DFT results

1. Ag$_2$AuF$_3$ in C2/m: DFT (r2SCAN) convex hull distance ΔE$_{hull}$ 78 meV/atom, atomization energy per atom 2.96 eV/atom, DOS at E$_F$ 0.23 per eV per atom, bare Sommerfeld coefficient 3.24 mJ/(mol K²), ρ$_{calc}$ 8.48 g cm⁻³, ΔH$_f$ (incl. SOC) -0.991 eV/atom
2. V$_6$AuGa in C2/m: DFT (r2SCAN) convex hull distance ΔE$_{hull}$ 102 meV/atom, atomization energy per atom 4.38 eV/atom, DOS at E$_F$ 0.76 per eV per atom, bare Sommerfeld coefficient 14.40 mJ/(mol K²), ρ$_{calc}$ 8.47 g cm⁻³, ΔH$_f$ (incl. SOC) -0.113 eV/atom
3. TaNi$_{12}$Si$_3$ in P4/mmm: DFT (r2SCAN) convex hull distance ΔE$_{hull}$ 10 meV/atom, atomization energy per atom 5.27 eV/atom, DOS at E$_F$ 0.21 per eV per atom, bare Sommerfeld coefficient 8.0 mJ/(mol K²), ρ$_{calc}$ 9.30 g cm⁻³, ΔH$_f$ (incl. SOC) -0.404 eV/atom
4. Sc$_3$Ru$_2$Pd in P4/mmm: DFT (r2SCAN) convex hull distance ΔE$_{hull}$ 0.0 meV/atom, atomization energy per atom 5.56 eV/atom, DOS at E$_F$ 0.41 per eV per atom, bare Sommerfeld coefficient 5.82 mJ/(mol K²), ρ$_{calc}$ 7.33 g cm⁻³
5. GdYB8 in Cmmm: DFT (r2SCAN) convex hull distance ΔE$_{hull}$ 0.0 meV/atom, atomization energy per atom 6.42 eV/atom, DOS at E$_F$ 0.10 per eV per atom, bare Sommerfeld coefficient 2.3 mJ/(mol K²), ρ$_{calc}$ 5.41 g cm⁻³
6. LaNi2SbAs in P4/nmm: DFT (r2SCAN) convex hull distance ΔE$_{hull}$ 0.0 meV/atom, atomization energy per atom 4.58 eV/atom, DOS at E$_F$ 0.36 per eV per atom, bare Sommerfeld coefficient 4.30 mJ/(mol K²), ρ$_{calc}$ 8.04 g cm⁻³, ΔH$_f$ (incl. SOC) -0.851 eV/atom
7. FePdOTe in P4/nmm: DFT (r2SCAN) convex hull distance ΔE$_{hull}$ 183 meV/atom, atomization energy per atom 4.19 eV/atom, DOS at E$_F$ 0.47 per eV per atom, bare Sommerfeld coefficient 4.44 mJ/(mol K²), ρ$_{calc}$ 7.52 g cm⁻³, ΔH$_f$ (incl. SOC) -0.719 eV/atom
8. YMg$_2$ in Pnma: DFT (r2SCAN) convex hull distance ΔE$_{hull}$ 28 meV/atom, atomization energy per atom 2.59 eV/atom, DOS at E$_F$ 0.67 per eV per atom, bare Sommerfeld coefficient 4.77 mJ/(mol K²), ρ$_{calc}$ 2.95 g cm⁻³
9. delafossite EuCuO$_2$: DFT (r2SCAN) convex hull distance ΔE$_{hull}$ 0.0 meV/atom, atomization energy per atom 5.11 eV/atom, DOS at E$_F$ 0.29 per eV per atom, bare Sommerfeld coefficient 2.76 mJ/(mol K²), ρ$_{calc}$ 6.28 g cm⁻³
10. Ti$_4$ZnAl$_{11}$ in P4mm: DFT (r2SCAN) convex hull distance ΔE$_{hull}$ 15 meV/atom, atomization energy per atom 4.15 eV/atom, DOS at E$_F$ 0.30 per eV per atom, bare Sommerfeld coefficient 11.4 mJ/(mol K²), ρ$_{calc}$ 3.71 g cm⁻³
11. VNiGa in I4mm: DFT (r2SCAN) convex hull distance ΔE$_{hull}$ 59 meV/atom, atomization energy per atom 4.34 eV/atom, DOS at E$_F$ 0.71 per eV per atom, bare Sommerfeld coefficient 5.04 mJ/(mol K²), ρ$_{calc}$ 7.88 g cm⁻³
12. NdCdTl in P6$_3$/mmc: DFT (r2SCAN) convex hull distance ΔE$_{hull}$ 54 meV/atom, DOS at E$_F$ 0.50 per eV per atom, bare Sommerfeld coefficient 3.51 mJ/(mol K²), ρ$_{calc}$ 9.51 g cm⁻³, net magnetic moment excluding 4f moments 0.28 μB per formula unit, ΔH$_f$ (incl. SOC) -0.456 eV/atom
13. Sr$_2$RhPt$_3$Ga$_4$ in P$\bar{4}$m2: DFT (r2SCAN) convex hull distance ΔE$_{hull}$ 0.0 meV/atom, atomization energy per atom 4.66 eV/atom, DOS at E$_F$ 0.38 per eV per atom, bare Sommerfeld coefficient 8.9 mJ/(mol K²), ρ$_{calc}$ 9.75 g cm⁻³, ΔH$_f$ (incl. SOC) -0.900 eV/atom
14. CoPd$_2$Cu in R$\bar{3}$m: DFT (r2SCAN) convex hull distance ΔE$_{hull}$ 90 meV/atom, atomization energy per atom 4.19 eV/atom, DOS at E$_F$ 0.85 per eV per atom, bare Sommerfeld coefficient 8.04 mJ/(mol K²), ρ$_{calc}$ 10.47 g cm⁻³
15. Zr$_3$NbFe$_8$ in R3m: DFT (r2SCAN) convex hull distance ΔE$_{hull}$ 15 meV/atom, atomization energy per atom 5.21 eV/atom, DOS at E$_F$ 0.68 per eV per atom, bare Sommerfeld coefficient 19.1 mJ/(mol K²), ρ$_{calc}$ 7.71 g cm⁻³
16. Pd$_7$InTe$_2$ in I4/mmm: DFT (r2SCAN) convex hull distance ΔE$_{hull}$ 35 meV/atom, atomization energy per atom 3.94 eV/atom, DOS at E$_F$ 0.46 per eV per atom, bare Sommerfeld coefficient 10.9 mJ/(mol K²), ρ$_{calc}$ 10.13 g cm⁻³, ΔH$_f$ (incl. SOC) -0.366 eV/atom